First-principles data

Y3Zn11 [Immm] / DFT (r2SCAN) / nearest neighbours (Zn–Zn) 2.47 Å / nearest neighbours (Y–Zn) 3.02 Å
Rh5Ir4Pt [P4/mmm] / DFT (r2SCAN) / nearest neighbours (Rh–Ir) 2.66 Å / nearest neighbours (Pt–Pt) 2.70 Å / nearest neighbours (Rh–Rh) 2.70 Å
C₇H₁₇Cl₂F₃N₂O₄Pt [P1̄] / r²SCAN+rVV10 / nearest neighbours (H–O) 0.99 Å / nearest neighbours (N–H) 1.03 Å / nearest neighbours (H–C) 1.09 Å / nearest neighbours (C–O) 1.23 Å / nearest neighbours (C–F) 1.34 Å / nearest neighbours (N–C) 1.48 Å
PaS₂Cl [Cmcm] / r²SCAN+rVV10 / nearest neighbours (Pa–S) 2.71 Å / nearest neighbours (Pa–Cl) 2.76 Å